At the r²SCAN-L level, Au3In2 in Fddd shows a unit cell volume (40 atoms) of 877.5 Å³ and a volume per atom of 21.94 Å³.
According to r²SCAN, AuPS4 in C2/c has a conventional cell volume (Z = 4) of 683.3 Å³.
According to DFT-LDA, YFe2Ge2 in I4/mmm (remark: doubtful) has a conventional cell volume of 150.8 Å³ and a number of formula units Z of 2.
At the AM05 level, TaMo4N5 in Amm2 shows a volume of the conventional unit cell of 199.7 Å³ and a number of atoms in the cell of 20.
According to GGA-PBEsol, CaPb2 in P63/mmc has a unit cell volume of 185.3 Å³ and a number of atoms in the cell of 6.
At the MACE-MPA-0 (machine-learned potential) level, Ni2MgGe in Fm-3m shows a volume of the conventional unit cell (Z = 4) of 208.4 Å³ and a volume per atom of 13.03 Å³.
At the GGA-PBEsol level, BaAgP in P-6m2 shows a conventional cell volume (3 atoms) of 75.18 Å³.
At the HSE level, WRuAg2 in I-4m2 shows a unit-cell volume (Z = 2) of 122.9 Å³.